First-principles data

Compound, Space group, Functional, Result
InGa3Sb4, #215, r2SCAN+rVV10, unit cell volume 240.2 Å³; number of formula units Z 1; volume per atom 30.02 Å³
β-gallium monosulfide, #194, HSE06+D3, unit cell volume 175.4 Å³; number of formula units Z 4
RbNa2VO4, I-42m, DFT-r2SCAN, unit cell volume 250.1 Å³; number of atoms in the cell 16; volume per atom 15.63 Å³
HfNbSi2, R-3m, DFT-PBEsol, unit cell volume (hexagonal axes) 210.0 Å³; number of atoms in the cell 12; volume per atom 17.50 Å³
ScNbO3, #36, DFT-r2SCAN, unit cell volume 474.0 Å³; number of formula units Z 8
L12 NbCo3, #221, DFT-r2SCAN, unit cell volume (4 atoms) 46.67 Å³; volume per atom 11.67 Å³
Ti2MoAl5, Pmm2, PET-OMAD-S (machine-learned potential), unit cell volume 122.4 Å³; number of atoms in the cell 8
K2Mg2PSb, #99, TPSS, unit cell volume 174.2 Å³; number of atoms in the cell 6
Zn2SiGeSb4, #82, HISS, unit cell volume 441.7 Å³; number of atoms in the cell 16; volume per atom 27.60 Å³
CdHg2Zn3Se6, #25, DFT-r2SCAN, unit cell volume 310.5 Å³; number of atoms in the cell 12
monoclinic silver(I) carbonate, -, DFT-HSE06, unit cell volume 163.7 Å³; number of atoms in the cell 12
TaWSe3Te, P3m1, DFT (LDA), unit cell volume (6 atoms) 128.1 Å³
SnSi2GeSe8, #5, DFT-PBEsol, unit cell volume 653.5 Å³; number of atoms in the cell 24
ZrTiNbGa, #35, DFT-r2SCAN, unit cell volume 145.1 Å³; number of atoms in the cell 8
CuAl8, #139, r2SCAN+D3(BJ), unit cell volume (18 atoms) 271.4 Å³
WCuRu3, Cm, DFT-PBEsol, unit cell volume (Z = 2) 135.2 Å³
Co4O(PO4)2Cl, #2, r2SCAN+U, unit cell volume (32 atoms) 390.1 Å³
CaTiCl6, #166, DFT-HSE06, "unit cell volume (hexagonal axes, Z = 3) 916.4 Å³; volume per atom 38.18 Å³"
CaBi2SnO6, #146, DFT (LDA), "unit cell volume (hexagonal axes, Z = 3) 423.6 Å³"
MgBeCl4, #63, r2SCAN+rVV10, unit cell volume (Z = 4) 490.1 Å³; volume per atom 20.42 Å³
NaAgBi2S4, #74, DFT-r2SCAN, unit cell volume 736.6 Å³; number of atoms in the cell 32
Na2PtO2, Immm, DFT-r2SCAN, unit cell volume (10 atoms) 134.6 Å³
Ru3Al5, #10, vdW-DF2, unit cell volume (Z = 1) 136.9 Å³
Rb3Co2O5, #8, r2SCAN+U, unit cell volume 359.0 Å³; number of atoms in the cell 20